Calculated properties

Calculations on amorphous SiO2/largely crystalline HfO2 with an oxide layer of 75% Sm and 25% P with r2SCAN with HSE06's opening (remark: a learned potential made the glass; 4f levels left out) yield a calculated slab energy gap (E_c − E_v) of 4.965 eV.